{"compound": "BaAg2GeTe3S", "space_group": "P1", "method": "HSE06 + spin-orbit coupling", "electrical conductivity divided by relaxation time (undoped, third-best conducting axis, 300 K) [×10¹⁸ per Ω m s]": 2.8e-06, "electrical conductivity divided by relaxation time (undoped, third-best conducting axis, 600 K) [×10¹⁸ per Ω m s]": 0.0041, "electrical conductivity divided by relaxation time (undoped, third-best conducting axis, 900 K) [×10¹⁸ per Ω m s]": 0.058}